Simulation summary

Co<sub>3</sub>NiSi<sub>8</sub> (cobalt nickel silicide) [#221]
functional: r²SCAN
density: 5.06 g/cm³
energy above competing phases: -10 meV/atom
cohesive energy: 5.10 eV/atom
states at Fermi level: 0.26 per eV per atom

Cl<sub>3</sub>La<sub>3</sub>N<sub>2</sub> [#65]
functional: r2SCAN+rVV10
density: 4.76 g/cm³
energy above competing phases: 26 meV/atom
cohesive energy: 5.60 eV/atom